Formula  Symmetry  Case  Theory  Remark  Result
Ba4Zn3Bi8  P-4m2  -  r2SCAN+rVV10  -  states at Fermi level with spin-orbit coupling 0.42 per eV per atom
BaBiO(BO3)  Pnma  neutral Bi vacancy defect, Bi-rich conditions  r²SCAN  -  unrelaxed formation energy 7.17 eV; change of net moment 1 μB
K2PdHg2Cl8  C2/m  +3% biaxial strain in the (100) plane  CHGNet 0.3.0+D3(BJ) (machine-learned potential)  doubtful: it relaxed to a cell whose proportions differ from the given one's by over 8%  energy relative to the unstrained cell 2.320 meV/atom; mean in-plane stress, positive in tension 0.410 GPa
Ni2AgAl3  P4/mmm  -  r²SCAN  -  absorption of a small sphere in water (400 to 700 nm) 16 μm²/μm³; absorption of a small sphere in water (700 to 1350 nm) 8.4 μm²/μm³